Calculated properties

- TiNbRu6 (#123): PBEsol lowest optical phonon frequency at Γ (imaginary shown as negative) 118.8 cm-1, average linear thermal expansion coefficient at 300 K 8.576 ×10⁻⁶ K⁻¹, Gruneisen gamma at 300 K 2.534, molar heat capacity at constant pressure and 300 K 200.16 J/(mol K), entropy (298.15 K) 274.00 J/(mol K)